Simulation summary

With SevenNet-0+D3(BJ) (machine-learned potential), we obtain for Al3GaPAs2Sb in P1 a unit cell volume of 186.7 Å³ and a number of atoms in the cell of 8.

Calculations on CoO$_{4}$V in C2/m with r2SCAN+U+rVV10 yield a cell volume V of 252.7 Å³ and a number of atoms in the cell of 24.

Calculations on CoCuTiW in Pm with EAM (force field) (remark: doubtful: it relaxed to a cell whose proportions differ from the given one's by over 8%) yield a unit cell volume of 114.9 Å³ and a number of atoms in the cell of 8.

Calculations on MgS (magnesium sulphide) in R3m with r2SCAN yield a unit cell volume (hexagonal axes) of 544.6 Å³ and a number of atoms in the cell of 24.

Calculations on CsGe$_{2}$H$_{6}$Na in Pm with PBEsol yield a volume of the unit cell of 184.3 Å³, a number of atoms in the cell of 10 and a volume per atom of 18.43 Å³.

With PBEsol, we obtain for Cd$_{2}$S$_{5}$SeZn$_{4}$ in P3m1 a unit cell volume (Z = 1) of 258.2 Å³.

With r2SCAN, we obtain for CeLi$_{3}$Np$_{2}$Se$_{6}$ in C2/m a volume of the unit cell of 599.5 Å³ and a number of atoms in the cell of 24.

Calculations on Au$_{4}$BrN in I$\bar{4}$m2 with r2SCAN yield a unit cell volume of 229.5 Å³ and a number of atoms in the cell of 12.

Calculations on BeHg$_{3}$Se$_{5}$Zn in P1 with r2SCAN+rVV10 yield a unit cell volume (Z = 1) of 246.4 Å³ and a volume per atom of 24.64 Å³.

Calculations on ZrGeO4 in Cmmm with PET-OMAD-S (machine-learned potential) yield a unit-cell volume of 133.2 Å³ and a number of atoms in the cell of 12.

Calculations on As$_{3}$Ga$_{8}$P$_{4}$Sb in P3m1 with HSE06 yield a cell volume of 357.3 Å³, a number of atoms in the cell of 16 and a volume per atom of 22.33 Å³.

Calculations on Ag$_{2}$Te (silver(I) telluride) in P$\bar{3}$m1 with rev-vdW-DF2 yield a unit cell volume (Z = 1) of 68.97 Å³ and a volume per atom of 22.99 Å³.

With HSE06, we obtain for full-Heusler InNi$_{2}$Zr a unit cell volume (Z = 4) of 245.9 Å³.

Calculations on La$_{5}$Mo$_{2}$O$_{12}$Y in P1 with r2SCAN (remark: not the ground state) yield a cell volume (Z = 1) of 318.3 Å³ and a volume per atom of 15.92 Å³.

With HSE12s, we obtain for Ga$_{2}$PbTe$_{4}$ in C2/m a unit cell volume (Z = 2) of 488.8 Å³.

Calculations on Mo$_{2}$Ni$_{3}$O$_{11}$Te in C2/m with r2SCAN+U yield a unit cell volume (Z = 4) of 825.5 Å³.